PBE gives ordered SrHf₀.₅Zr₀.₅O₃ (space group C2/m) a formation energy referenced to the Imma phases of SrHfO₃ and SrZrO₃ of -0.055 meV per atom.